PET-OMat-S (machine-learned potential) gives a substitutional Te impurity at the S site (TeS) in Cs4SSe [R-3m] (1-in-4 replacement) a ΔE_sub of 0.01 eV.
PBEsol predicts that a substitutional Pb impurity at the Sn site (PbSn) in Ta6CoSn2 [P31m] (1-in-6 replacement) has a ΔE_sub of 1.21 eV.